Simulation summary

formula	symmetry	system	lab value	functional	remark	result
cubic GaCoGe	F-43m	-	-	DFT (r2SCAN)	-	bulk elastic modulus 141 GPa
monoclinic AuAgP$_{3}$(111)	C2/m	outermost layer a half-occupied layer of Ag, subsurface P	-	DFT (r2SCAN)	-	out-of-plane displacement of outer silver atoms (positive away from the slab centre) -0.93 Å
parakeldyshite (ZrNa$_{2}$Si$_{2}$O$_{7}$)	-	-	density = 3.39 g/cm³ (parakeldyshite, single crystal)	DFT (r2SCAN)	-	crystal density 3.40 g cm⁻³; energy relative to competing phases -8 meV per atom; cohesive energy (E$_{coh}$) 6.09 eV/atom
cubic InRu$_{2}$Hf	Fm-3m	-	-	TM	-	E$_{form}$ -0.47 eV/atom
Lu$_{2}$O$_{3}$(100) (Ia-3) on top of BaNiF$_{6}$(10-10) (R-3m)	-	-	-	r2SCAN+rVV10	-	ideal work of separation (W$_{sep}$) 1.55 J m⁻²; d$_{min}$ (film–substrate) 2.11 Å; interface dipole barrier -1.70 eV
orthorhombic IrLaSr$_{2}$	Amm2	-	-	r2SCAN+rVV10	-	Re(ε) at 633 nm -1.8; imaginary part of the dielectric function at 633 nm 15
orthorhombic Ag$_{2}$PdMg$_{5}$	Pbam	-	-	DFT (r2SCAN)	-	interband contribution to ε$_{2}$ at 3 eV 5.5; interband contribution to ε$_{2}$ at 5 eV 2.0
monoclinic LiRbH$_{2}$Br$_{2}$Cl$_{2}$	C2	+2.4% strain along [010], no Poisson relaxation	-	DFT-PBEsol	-	computed E$_{g}$ (direct) 4.643 eV
BAs(110) (F-43m)/PdS(101) (P4$_{2}$/m) interface, fit 2	-	-	-	r2SCAN+rVV10 with HSE06 band edges	-	band offset VBM(BAs) − VBM(PdS) 0.697 eV; band offset CBM(BAs) − CBM(PdS) 1.57 eV
Fe(100) (Im-3m) on top of ZnAl$_{2}$Se$_{4}$(100) (I-4)	-	-	-	r2SCAN+rVV10	this method failed a lab check: work of separation	ideal work of separation (W$_{sep}$) 1.39 J m⁻²
Sm(CN2)Cl	P21/m	-	-	r2SCAN shifted to the HSE06 gap	-	RI (long-wavelength limit) 2.10; electronic contribution to the dielectric constant 4.39; index of refraction at 589 nm 2.15; birefringence Δn at long wavelengths 0.447; birefringence at a wavelength of 589 nm 0.495; Abbe value 29
rhombohedral UYO$_{4}$	R-3m	-	-	r2SCAN+U	-	formation energy relative to the convex hull 0.0 meV per atom; crystal density 8.42 g cm⁻³
Pd$_{2}$SrSb$_{2}$	-	film, in (100) orientation,, ~14 Å thick, outermost Pd replaced by Ni	-	DFT (r2SCAN)	-	vacuum work function 3.97 eV
triclinic CH$_{3}$F$_{2}$NOS	P-1	external pressure of 1 GPa	-	PET-OMAD-S+D3(BJ) (machine-learned potential)	-	atomic volume 10.3 Å^3/atom
orthorhombic Zn$_{2}$Au$_{4}$Sc$_{3}$	Amm2	-	-	DFT (r2SCAN)	-	N(E$_{F}$) with SOC 0.62 per eV per atom
monoclinic BaSrCN$_{2}$I$_{2}$	Cm	-	-	r2SCAN+rVV10	-	formation energy relative to the convex hull 48 meV per atom; cohesive energy (E$_{coh}$) 4.91 eV/atom; crystal density 4.43 g cm⁻³; E$_{form}$ (SOC) -1.421 eV/atom
AlB$_{2}$(10-11) (P6/mmm) on top of BaPbO$_{3}$(001) (Imma)	-	-	-	r2SCAN+rVV10	-	d$_{min}$ (film–substrate) 1.49 Å; interface dipole barrier -0.59 eV
trigonal MnBaP$_{2}$S$_{8}$	P-3	T = 600 K	-	DFT (r2SCAN)	-	lattice thermal conductivity κ$_{L}$ in the a direction 0.92 W/(m K); b-axis lattice thermal conductivity 0.92 W/(m K); LTC along the c-axis 0.57 W/(m K)
orthorhombic Al$_{2}$S$_{3}$ (dialuminum trisulfide)	Pnma	-	-	DFT (r2SCAN)	-	r2SCAN-calculated ε$_{inf}$ 4.68
triclinic C$_{24}$H$_{26}$Cl$_{2}$CoN$_{4}$O$_{16}$	P-1	-	-	r2SCAN+rVV10	-	effective valence band density of states (300 K) 3e+20 cm^-3; energy separation to the next valence band of the same spin 0.28 eV; absolute energy difference between the majority- and minority-spin VBMs 0.46 eV
HfZrAu6	C2/m	-	-	DFT (r2SCAN)	-	d$_{NN}$(Hf–Au) 2.88 Å; first-neighbor distance r(Au–Au) 2.89 Å; d$_{NN}$(Zr–Au) 2.90 Å
orthorhombic AlZrHfSc	Pmmm	-	-	DFT (r2SCAN)	-	Re(ε) at 633 nm -8.7; imaginary part of the dielectric function at 633 nm 23
monoclinic VAl$_{2}$Cl$_{8}$	C2/c	-	-	r2SCAN+U+rVV10 and HSE06	-	ε(0) 3.8
YAu2Al2	P4/nmm	-	-	DFT (r2SCAN)	-	elastic constant C$_{11}$ 167 GPa; elastic constant C$_{12}$ 70.2 GPa; elastic constant C$_{13}$ 95.2 GPa; elastic constant C$_{33}$ 164 GPa; elastic constant C$_{44}$ 45.3 GPa; elastic constant C$_{66}$ 34.3 GPa